With r2SCAN, we obtain for BaTh(PO4)2 (space group C2/c) a P a-axis RMS displacement at 298 K of 0.082 Å, a root-mean-square displacement of phosphorus atoms along b at 298 K of 0.079 Å, an rms displacement of P along c at 298 K of 0.082 Å, an O a-axis RMS displacement at 298 K of 0.099 Å, a root-mean-square displacement of oxygen atoms along b at 298 K of 0.103 Å and an rms displacement of O along c at 298 K of 0.108 Å.
With r2SCAN+U, we obtain for BaSm2NiO5 (space group Immm) a Ni a-axis RMS displacement at 298 K of 0.052 Å, a root-mean-square displacement of nickel atoms along b at 298 K of 0.092 Å, an rms displacement of Ni along c at 298 K of 0.079 Å, an O a-axis RMS displacement at 298 K of 0.086 Å, a root-mean-square displacement of oxygen atoms along b at 298 K of 0.101 Å and an rms displacement of O along c at 298 K of 0.084 Å.
With r2SCAN, we obtain for rhombohedral Gd6IrO12 (space group R-3) an rms displacement of Gd along c at 298 K of 0.066 Å, an rms displacement of Gd perpendicular to c at 298 K of 0.068 Å, an rms displacement of Ir along c at 298 K of 0.054 Å, an rms displacement of Ir perpendicular to c at 298 K of 0.055 Å, an rms displacement of O along c at 298 K of 0.079 Å and an rms displacement of O perpendicular to c at 298 K of 0.081 Å.
With r2SCAN, we obtain for GeSi3 (space group P-4m2) an rms displacement of Ge along c at 298 K of 0.078 Å, an rms displacement of Ge perpendicular to c at 298 K of 0.078 Å, an rms displacement of Si along c at 298 K of 0.078 Å and an rms displacement of Si perpendicular to c at 298 K of 0.078 Å.
With r2SCAN+U, we obtain for rhombohedral MnO11Rb2U3 (space group R-3c) an rms displacement of Rb along c at 298 K of 0.103 Å, an rms displacement of Rb perpendicular to c at 298 K of 0.107 Å, an rms displacement of Mn along c at 298 K of 0.081 Å, an rms displacement of Mn perpendicular to c at 298 K of 0.090 Å, an rms displacement of U along c at 298 K of 0.066 Å and an rms displacement of U perpendicular to c at 298 K of 0.063 Å.
Calculations on monoclinic MgO6VY2 (space group P2_1/c) with r2SCAN+U yield a V a-axis RMS displacement at 298 K of 0.059 Å, a root-mean-square displacement of vanadium atoms along b at 298 K of 0.058 Å, an rms displacement of V along c at 298 K of 0.059 Å, an O a-axis RMS displacement at 298 K of 0.074 Å, a root-mean-square displacement of oxygen atoms along b at 298 K of 0.072 Å and an rms displacement of O along c at 298 K of 0.074 Å.
Calculations on hexagonal B2Ir3Y (space group P6/mmm) with r2SCAN yield an rms displacement of Y along c at 298 K of 0.062 Å, an rms displacement of Y perpendicular to c at 298 K of 0.091 Å, an rms displacement of Ir along c at 298 K of 0.093 Å, an rms displacement of Ir perpendicular to c at 298 K of 0.059 Å, an rms displacement of B along c at 298 K of 0.071 Å and an rms displacement of B perpendicular to c at 298 K of 0.090 Å.
With r2SCAN, we obtain for orthorhombic MgPtSi (space group Pnma) a Si a-axis RMS displacement at 298 K of 0.091 Å, a root-mean-square displacement of silicon atoms along b at 298 K of 0.078 Å and an rms displacement of Si along c at 298 K of 0.089 Å.
With r2SCAN, we obtain for DyCo2Ge2 (space group I4/mmm) an rms displacement of Dy along c at 298 K of 0.089 Å, an rms displacement of Dy perpendicular to c at 298 K of 0.071 Å, an rms displacement of Co along c at 298 K of 0.076 Å, an rms displacement of Co perpendicular to c at 298 K of 0.070 Å, an rms displacement of Ge along c at 298 K of 0.072 Å and an rms displacement of Ge perpendicular to c at 298 K of 0.069 Å.
Calculations on monoclinic CaS2Sn (space group P2_1/m) with r2SCAN+rVV10 yield a Ca a-axis RMS displacement at 298 K of 0.101 Å, a root-mean-square displacement of calcium atoms along b at 298 K of 0.098 Å, an rms displacement of Ca along c at 298 K of 0.093 Å, a Sn a-axis RMS displacement at 298 K of 0.115 Å, a root-mean-square displacement of tin atoms along b at 298 K of 0.106 Å and an rms displacement of Sn along c at 298 K of 0.156 Å.
With r2SCAN, we obtain for monoclinic P5Pr (space group P2_1/m) a Pr a-axis RMS displacement at 298 K of 0.096 Å, a root-mean-square displacement of praseodymium atoms along b at 298 K of 0.080 Å, an rms displacement of Pr along c at 298 K of 0.078 Å, a P a-axis RMS displacement at 298 K of 0.096 Å, a root-mean-square displacement of phosphorus atoms along b at 298 K of 0.087 Å and an rms displacement of P along c at 298 K of 0.089 Å.
Calculations on monoclinic ordered ZrSe1.5S1.5 (space group Pm) with r2SCAN+rVV10 yield a S a-axis RMS displacement at 298 K of 0.104 Å, a root-mean-square displacement of sulfur atoms along b at 298 K of 0.102 Å and an rms displacement of S along c at 298 K of 0.111 Å.
Calculations on tetragonal AuCuSn (space group I4/mmm) with r2SCAN yield an rms displacement of Cu along c at 298 K of 0.106 Å, an rms displacement of Cu perpendicular to c at 298 K of 0.170 Å, an rms displacement of Au along c at 298 K of 0.108 Å, an rms displacement of Au perpendicular to c at 298 K of 0.106 Å, an rms displacement of Sn along c at 298 K of 0.104 Å and an rms displacement of Sn perpendicular to c at 298 K of 0.105 Å.
With r2SCAN, we obtain for GaTaO4 (space group C2/m) an O a-axis RMS displacement at 298 K of 0.084 Å, a root-mean-square displacement of oxygen atoms along b at 298 K of 0.084 Å and an rms displacement of O along c at 298 K of 0.077 Å.
With r2SCAN+rVV10, we obtain for K2PdAs2 (space group Cmcm) a K a-axis RMS displacement at 298 K of 0.158 Å, a root-mean-square displacement of potassium atoms along b at 298 K of 0.170 Å, an rms displacement of K along c at 298 K of 0.154 Å, a Pd a-axis RMS displacement at 298 K of 0.156 Å, a root-mean-square displacement of palladium atoms along b at 298 K of 0.119 Å and an rms displacement of Pd along c at 298 K of 0.104 Å.
With r2SCAN, we obtain for rhombohedral BiCd2O6Sb (space group R3) an rms displacement of Bi along c at 298 K of 0.082 Å, an rms displacement of Bi perpendicular to c at 298 K of 0.078 Å, an rms displacement of Cd along c at 298 K of 0.103 Å, an rms displacement of Cd perpendicular to c at 298 K of 0.083 Å, an rms displacement of Sb along c at 298 K of 0.070 Å and an rms displacement of Sb perpendicular to c at 298 K of 0.061 Å.
Calculations on orthorhombic CsN7P4 (space group Pnma) with r2SCAN yield a N a-axis RMS displacement at 298 K of 0.074 Å, a root-mean-square displacement of nitrogen atoms along b at 298 K of 0.069 Å and an rms displacement of N along c at 298 K of 0.070 Å.
With r2SCAN+rVV10, we obtain for CuTeSeCl (space group P21/c) a Cu a-axis RMS displacement at 298 K of 0.119 Å, a root-mean-square displacement of copper atoms along b at 298 K of 0.146 Å, an rms displacement of Cu along c at 298 K of 0.158 Å, a Te a-axis RMS displacement at 298 K of 0.116 Å, a root-mean-square displacement of tellurium atoms along b at 298 K of 0.128 Å and an rms displacement of Te along c at 298 K of 0.130 Å.
With r2SCAN, we obtain for NaScS2 (space group R-3m) an rms displacement of Na along c at 298 K of 0.114 Å, an rms displacement of Na perpendicular to c at 298 K of 0.125 Å, an rms displacement of Sc along c at 298 K of 0.094 Å, an rms displacement of Sc perpendicular to c at 298 K of 0.081 Å, an rms displacement of S along c at 298 K of 0.087 Å and an rms displacement of S perpendicular to c at 298 K of 0.083 Å.
With r2SCAN+rVV10, we obtain for tetragonal Br3OU (space group P4_2/mnm) an rms displacement of U along c at 298 K of 0.068 Å, an rms displacement of U perpendicular to c at 298 K of 0.135 Å, an rms displacement of O along c at 298 K of 0.080 Å, an rms displacement of O perpendicular to c at 298 K of 0.174 Å, an rms displacement of Br along c at 298 K of 0.174 Å and an rms displacement of Br perpendicular to c at 298 K of 0.165 Å.
Calculations on YOS (space group Cmce) with r2SCAN yield an Y a-axis RMS displacement at 298 K of 0.073 Å, a root-mean-square displacement of yttrium atoms along b at 298 K of 0.068 Å, an rms displacement of Y along c at 298 K of 0.068 Å, an O a-axis RMS displacement at 298 K of 0.087 Å, a root-mean-square displacement of oxygen atoms along b at 298 K of 0.072 Å and an rms displacement of O along c at 298 K of 0.073 Å.
With r2SCAN+U, we obtain for orthorhombic MnO8Sr4Ti (space group Cmmm) a Sr a-axis RMS displacement at 298 K of 0.077 Å, a root-mean-square displacement of strontium atoms along b at 298 K of 0.066 Å, an rms displacement of Sr along c at 298 K of 0.077 Å, a Mn a-axis RMS displacement at 298 K of 0.050 Å, a root-mean-square displacement of manganese atoms along b at 298 K of 0.059 Å and an rms displacement of Mn along c at 298 K of 0.050 Å.
With r2SCAN, we obtain for monoclinic AgLa2OP2 (space group C2/m) a La a-axis RMS displacement at 298 K of 0.084 Å, a root-mean-square displacement of lanthanum atoms along b at 298 K of 0.079 Å, an rms displacement of La along c at 298 K of 0.080 Å, an Ag a-axis RMS displacement at 298 K of 0.130 Å, a root-mean-square displacement of silver atoms along b at 298 K of 0.090 Å and an rms displacement of Ag along c at 298 K of 0.115 Å.
Calculations on orthorhombic PtSSn (space group Pca2_1) with r2SCAN yield a S a-axis RMS displacement at 298 K of 0.070 Å, a root-mean-square displacement of sulfur atoms along b at 298 K of 0.069 Å and an rms displacement of S along c at 298 K of 0.071 Å.